DFT results

Within GGA-PBEsol, cubic AuK2SbCl6 (space group Fm-3m) is found to have a unit-cell volume of 1149 Å³ and a number of atoms in the cell of 40.
Within GGA-PBEsol, orthorhombic Ga2Zr (space group Fddd) is found to have a cell volume V of 434.1 Å³, a number of atoms in the cell of 24 and a volume per atom of 18.09 Å³.
monoclinic CrY2N (space group C2/m) was studied in HSEsol, where its cell volume V equals 161.8 Å³ and its number of formula units Z equals 2.
Sr3BiN (space group Pm-3m) was studied in r2SCAN+rVV10, where its unit cell volume (5 atoms) equals 140.5 Å³.
monoclinic Al2Zn2Au5 (space group C2/m) was studied in PET-OMat-S (machine-learned potential), where its unit cell volume (Z = 2) equals 310.6 Å³.
Within DFT-LDA, monoclinic Al3Ga4As7 (space group Cm) is found to have a conventional cell volume (28 atoms) of 625.9 Å³ and a volume per atom of 22.35 Å³.
Within r²SCAN, tetragonal Mn2BaP2 (space group I4/mmm) is found to have a unit-cell volume (10 atoms) of 212.9 Å³ and a volume per atom of 21.29 Å³.
half-Heusler SnPtTi (space group F-43m) was studied in r²SCAN, where its volume of the unit cell (12 atoms) equals 237.0 Å³.
MgCd2Zn2O5 (space group Cm) was studied in r²SCAN, where its volume of the unit cell equals 269.8 Å³, its number of formula units Z equals 2 and its volume per atom equals 13.49 Å³.
tetragonal Bi2Ca2Sr2Se (space group I4/mmm) was studied in PET-OMAD-S (machine-learned potential), where its unit cell volume (Z = 2) equals 488.9 Å³.
Within MEAM (force field), orthorhombic Ni4CoFe (space group Pmm2) is found to have a unit cell volume of 67.04 Å³ and a number of atoms in the cell of 6.
Within GGA-PBEsol, Cu4Si (space group I-42m) is found to have a volume of the conventional unit cell of 129.2 Å³ and a number of formula units Z of 2.